DFT (r2SCAN) predicts that tetragonal WNi (P4/mmm, No. 123) (+1.6% (001) biaxial strain) has a lowest Γ-point phonon frequency excluding acoustic modes (imaginary reported as negative) of 169.3 1/cm.

DFT-PBE gives fluorite-type LaH2 (Fm-3m) (+0.5% biaxial strain in the (001) plane) a lowest Γ-point phonon frequency excluding acoustic modes (imaginary reported as negative) of 794.5 1/cm.

DFT-PBEsol predicts that rhombohedral InAlNSb (R3m, No. 160) has a lowest Γ-point phonon frequency excluding acoustic modes (imaginary reported as negative) of 64.98 1/cm, a basal-plane resistivity due to electron-phonon scattering at 300 K of 37.07 micro-ohm cm, a c-axis ρ$_e$-ph at 300 K of 57.86 micro-ohm cm, an electron-phonon coupling constant λ of 0.391 and an electron mean free path λ (300 K) of 9.463 nm.

PET-OMat-S (machine-learned potential) gives hcp silver (P6$_3$/mmc, No. 194) (1.5 GPa) a lowest Γ-point phonon frequency excluding acoustic modes (imaginary reported as negative) of 63.59 1/cm.

DFT (r2SCAN) gives cubic CoAgAl$_2$ (Fm$\bar{3}$m, No. 225) a lowest Γ-point phonon frequency excluding acoustic modes (imaginary reported as negative) of 133.3 1/cm, an electron-phonon coupling constant λ of 0.514 and an electron mean free path λ (300 K) of 8.328 nm.

PET-MAD-S 1.6 (machine-learned potential) gives WPtGe2 (Fm-3m) a lowest Γ-point phonon frequency excluding acoustic modes (imaginary reported as negative) of 127.4 1/cm.

SevenNet-l3i5 (machine-learned potential) gives rhombohedral ZrSiC$_2$ (R3m, No. 160) a lowest Γ-point phonon frequency excluding acoustic modes (imaginary reported as negative) of 148.3 1/cm.

PET-OMAD-S (machine-learned potential) gives tetragonal Hf$_2$TiNb$_2$N$_5$ (I4mm, No. 107) a lowest Γ-point phonon frequency excluding acoustic modes (imaginary reported as negative) of 77.55 1/cm.

MACE-MPA-0 (machine-learned potential) predicts that trigonal TaRuCN (P3m1, No. 156) has a lowest Γ-point phonon frequency excluding acoustic modes (imaginary reported as negative) of 53.66 1/cm.

PET-MAD-S 1.6+D3(BJ) (machine-learned potential) gives RbN3 (P4/mmm) a lowest Γ-point phonon frequency excluding acoustic modes (imaginary reported as negative) of 109.1 1/cm.

EAM (force field) predicts that PtCu2Al (P-3m1) has a lowest Γ-point phonon frequency excluding acoustic modes (imaginary reported as negative) of 57.27 1/cm.

DFT-PBEsol predicts that cubic BAs (F-43m) (+3.6% uniaxial strain along [111], other dimensions held) has a lowest Γ-point phonon frequency excluding acoustic modes (imaginary reported as negative) of 643.0 1/cm.